Pd₃SrZn₂ (P6/mmm, #191); r2SCAN; conventional cell volume (6 atoms): 109.4 Å³; volume per atom: 18.24 Å³
Hf4Ge3Sn (R3m); PBE; conventional cell volume (hexagonal axes, 24 atoms): 512.7 Å³
La₃O₈Re (Cmcm, #63); PBE; volume of the conventional unit cell: 688.6 Å³; number of formula units Z: 4
AlCd₂CuS₄ (I-4, #82); HSE06; volume of the conventional unit cell: 349.0 Å³; number of formula units Z: 2
Al₃Ca₂Ga₅ (Amm2, #38); PET-OMAD-S (machine-learned potential); unit cell volume: 402.2 Å³; number of formula units Z: 2; volume per atom: 20.11 Å³
Ga₂MgSc₄Zn (P4/mmm, #123); r2SCAN; unit cell volume: 154.9 Å³; number of atoms in the cell: 8; volume per atom: 19.36 Å³
BaP₂Zr (R-3m, #166); r2SCAN; volume of the unit cell (hexagonal axes): 300.1 Å³; number of formula units Z: 3; volume per atom: 25.01 Å³
Co₃GeSr₂ (R-3m, #166); MACE-MPA-0 (machine-learned potential); unit-cell volume (hexagonal axes, 18 atoms): 324.6 Å³